compound & space group & case & method & remark & result & measured \\
\hline
Y2Cr4Ga3N3 & C2/c & - & r2SCAN shifted to the HSE06 gap & - & calculated excess of the optical onset over the energy gap 0.47 eV; energy at which direct absorption first reaches 10 per micrometre 1.38 eV; absorption coefficient at 589 nm from direct transitions 63 per μm; limiting efficiency of a 0.5-micrometre-thick solar cell based on the direct absorption spectrum 16.7 % & - \\
amorphous O60Sr20Ti20 & - & Si atom occupying a Ti site, mean over sites & HSE06 & this method missed its lab check; a learned potential made the glass; only 1 of 6 sites gave a value & 0 → +1 charge transition level above the valence band top, atoms fixed in the relaxed structure of charge state 0 -0.29 eV; vertical transition level (0 → +1), depth below the conduction band minimum 5.25 eV & - \\
Hf3SrBaS8 & Cm & - & HSE06 & - & lowest optical phonon frequency at Γ (imaginary shown as negative) 59.75 cm^-1 & - \\
ZnBaAsF & P4/nmm & antisite Zn on the Ba sublattice & r2SCAN with HSE06 band edges & - & spectral width of the emission at T = 300 K (h⁺ capture, initial q = -1) 0.33 eV & - \\
C2H4Cl2Pt & P-1 & - & HSE06 & - & calculated E_gap 3.66 eV & - \\
RuCa3 & Cmcm & - & r2SCAN+rVV10 & - & unscreened Drude plasma energy 3.17 eV; unscreened plasma energy (minimum over polarisation directions) 2.60 eV; lowest-energy plasmon 9.55 eV; localised surface plasmon Q factor (−ε1/ε2) for 633 nm light 0.43; αs (opaque sample) 42 %; visible transmittance T_vis at a film thickness of 10 nm 34 % & - \\
Sn8Sr & I4/mmm & - & r2SCAN & - & ħω_p 5.53 eV; Fermi velocity vF (rms) 7.55 ×10⁵ m/s; product of resistivity and mean free path 13.3 ×10⁻¹⁶ Ω m²; plasma frequency along the direction where it is lowest 5.00 eV; largest principal value of ωp 6.47 eV; resistivity–mean free path product along the best axis 10.3 ×10⁻¹⁶ Ω m² & - \\
Lu4Hf3O12 & P-1 & - & r2SCAN shifted to the HSE06 gap & - & refractive index n for 589 nm light polarised at 45° to the c axis 2.00; index of refraction at 43° to the b-axis for a wavelength of 589 nm 2.02; index of refraction at 47° to the b-axis for a wavelength of 589 nm 2.04 & - \\
C8H12N2O5 & P-1 & - & r2SCAN+rVV10 & - & mean atoms-in-molecules (AIM) basin volume for C 6.8 Å³; mean atoms-in-molecules (AIM) basin volume for H 5.5 Å³; mean atoms-in-molecules (AIM) basin volume for O 16.2 Å³; mean atoms-in-molecules (AIM) basin volume for N 13.2 Å³ & - \\
LaAu7O12 & Im-3 & on the lattice of LaCu7O12 & r2SCAN & - & average DOS within approximately ±0.4 eV of the Fermi level 0.223 states/eV per atom & - \\
Ru5Ta4Mg & P4/mmm & - & r2SCAN & - & total spin magnetic moment with spin-orbit coupling 0.90 μB per formula unit & - \\
skutterudite CoAs3 & - & Se atom occupying an As lattice site & r2SCAN with HSE06 band edges & further charges may be stable & (0/+) donor level above the valence band 0.59 eV; (0/+) donor level below the conduction band 0.02 eV & - \\
orthorhombic Al6Mn & - & - & r2SCAN & - & vibrational free energy at 50 K 46 meV atom⁻¹; vibrational free energy at 100 K 45 meV atom⁻¹; vibrational free energy at 200 K 34 meV atom⁻¹; vibrational free energy at 298 K 13 meV atom⁻¹; vibrational free energy at 600 K -89 meV atom⁻¹; vibrational free energy at 1000 K -283 meV atom⁻¹ & - \\
PbCs2H4 & I4/mmm & - & sX-LDA & - & cell volume per atom 22.4 Å³/atom & - \\
AcB3H12 & Fm-3c & - & r2SCAN & - & mean atoms-in-molecules (AIM) basin volume for Ac 23.2 Å³; mean atoms-in-molecules (AIM) basin volume for B 3.7 Å³; mean atoms-in-molecules (AIM) basin volume for H 10.8 Å³ & - \\
amorphous Ta52Ba19Ti17Zr12 oxide & - & - & r2SCAN+rVV10 & a learned potential made the glass; this method failed its lab check; its conductivities tend to be low & Allen–Feldman κ at 100 K 0.335 W/mK; Allen–Feldman κ at 150 K 0.452 W/mK; Allen–Feldman κ at 200 K 0.538 W/mK; Allen–Feldman κ at 250 K 0.601 W/mK; Allen–Feldman κ at 400 K 0.705 W/mK; Allen–Feldman κ at 500 K 0.739 W/mK & - \\
Li2TaNbO6 & R3 & F on O's site, site 9b at 0.05 0.34 0.78 & r2SCAN with HSE06 band edges & further charges may be stable & (0/+) donor level above the valence band 4.32 eV & - \\
amorphous Sb60S40 & - & - & r2SCAN+rVV10 & a learned potential made the glass & mass density 4.916 g cm⁻³; modulus of elasticity 25.095 GPa; mean number of nearest neighbours 2.713; bond length averaged over all bonds 2.661 Å; formation energy -0.070 eV atom⁻¹ & - \\
HfTiNbSn & P4mm & -0.8% biaxial strain in the (001) plane & r2SCAN & - & average DOS within approximately ±0.2 eV of the Fermi level 0.648 states/eV per atom; average band velocity magnitude at EF 4.028 10⁵ m/s; strain energy 1.527 meV atom⁻¹; ⟨σ∥⟩ (tension positive) -1.628 GPa & - \\
GaZn2Rh4Ge & P4/mmm & - & r2SCAN & - & perceptual lightness L* 76; colour parameter a* -1; CIELAB b* 0.00; CIELAB chroma C* 1 & - \\
AgPtCuAl & Pmmm & - & r2SCAN & without LO-TO splitting & top zone-centre optical mode 246 cm^-1 & - \\
Rb8IBr4Cl3 & R-3m & - & r2SCAN+rVV10 & - & electron effective mass mn* (density of states) 0.39 m_e; electron effective density of states (Nc) at 300 K 6.2e+18 per cm³; ΔE to next CB 0.95 eV; hole effective mass 5.5 m_e; valence-band density-of-states effective mass 4.3 m_e; Nv at 300 K 2.2e+20 per cm³ & - \\
a-SiO2/largely crystalline HfO2 stack with a dipole layer of 50% B/50% Sr oxide & - & - & r2SCAN with HSE06's opening & a learned potential made the glass & calculated slab bandgap 4.821 eV & - \\
Th2NaK3O6 & C2/c & - & HSE06 & - & calculated minimum direct band gap 5.26 eV; calculated E_gap with SO coupling 5.02 eV; calculated direct band gap with SOC 5.02 eV & - \\
marcasite-type FeP2 & Pnnm & N atom occupying a P lattice site & r2SCAN with HSE06 band edges & - & unpaired electron number in the q = +1 state 1; unpaired electron number in the q = 0 state 0.00 & - \\
RbSb3Se5 & P21/c & - & r2SCAN+rVV10 & - & calculated minimum direct band gap 1.47 eV; calculated E_gap with SO coupling 1.38 eV & - \\
CsClF2 & Pnnm & neutral Cl vacancy defect, 32-atom cell, from the pure elements & r2SCAN+D3(BJ) & - & ΔEf 2.21 eV & - \\
Gd2O2Te & I4/mmm & - & r2SCAN & - & ρ 7.95 g cm⁻³; energy relative to the most stable decomposition products -146 meV atom⁻¹; cohesive energy per atom 6.39 eV atom⁻¹ & - \\
GaCdPS & R3m & free holes & r2SCAN with spin–orbit coupling & - & Seebeck coefficient at 300 K and a carrier concentration of 1e+18 cm⁻³ 495 uV/K; Seebeck coefficient at 300 K and a carrier concentration of 1e+19 cm⁻³ 305 uV/K; Seebeck coefficient at 300 K and a carrier concentration of 1e+20 cm⁻³ 140 uV/K; Seebeck coefficient at 300 K and a carrier concentration of 1e+21 cm⁻³ 41 uV/K & - \\
NaClO3 & P213 & - & r2SCAN0 & - & ΔEf -0.69 eV atom⁻¹ & formation enthalpy = -358 kJ/mol \\
In2CrF5 & C2/m & - & HSE06 & - & calculated E_gap 2.53 eV & - \\
Si8Ge5Sn3 & Cm & Co substituting for Si (site 7 of 8), 1 in 16 & PBEsol & doubtful: it relaxed to a cell whose proportions differ from the given one's by over 8% & average DOS within approximately ±0.4 eV of the Fermi level 0.180 states/eV per atom & - \\